DFT results

A15 Nb3Sb by DFT (r2SCAN) → average vibrational frequency of the niobium atoms 176 1/cm, average vibrational frequency of the antimony atoms 154 1/cm